Computed values

CuAgCrO4 [I-4] / PET-MAD-S 1.6 (machine-learned potential) / unit cell volume (14 atoms): 208.1 Å³ / volume per atom: 14.87 Å³
HfZr3Si3Ge [Pm] / WC / unit cell volume: 140.4 Å³ / number of atoms in the cell: 8
alpha-Sn [Fd-3m] / PBEsol+SOC / unit cell volume: 280.8 Å³ / number of atoms in the cell: 8
CHfNTi [P2/m] / DFT (r2SCAN) / unit cell volume (Z = 2): 87.62 Å³
hexagonal ILiO3 / PET-OMAD-S+D3(BJ) (machine-learned potential) / unit cell volume: 120.3 Å³ / number of atoms in the cell: 10
Si / modified Tersoff (force field) / unit cell volume (8 atoms): 160.4 Å³
A15 Mo3Si [Pm-3n] / DFT (LDA) / unit cell volume: 113.6 Å³ / number of atoms in the cell: 8
CdCl2 [P3m1] / rVV10 / unit cell volume (Z = 3): 226.5 Å³
C4Cr5V [P-3m1] / DFT (PBEsol) / unit cell volume (Z = 1): 94.50 Å³
Hf4SiN3 [P63/mmc] / DFT (r2SCAN) / unit cell volume (Z = 2): 210.9 Å³
Sb2POBr [P4/nmm] / DFT (PBEsol) / unit cell volume (Z = 2): 217.3 Å³
NaCuIn2S4 [I-4] / DFT (r2SCAN) / unit cell volume: 380.6 Å³ / number of formula units Z: 2 / volume per atom: 23.79 Å³
ordered Mg0.5Cd0.5S [P-4m2] / TPSS / unit cell volume (4 atoms): 97.97 Å³
Mo2NbTa3W2 [Pmm2] / PET-OMat-S (machine-learned potential) / unit cell volume: 135.8 Å³ / number of formula units Z: 1 / volume per atom: 16.98 Å³
ordered ZrMoAl0.75Ga0.25 [Amm2] / r2SCAN+SOC / unit cell volume (24 atoms): 434.3 Å³
Li2N2S3O3 [C2] / MACE-MPA-0 (machine-learned potential) / unit cell volume (20 atoms): 282.5 Å³ / volume per atom: 14.12 Å³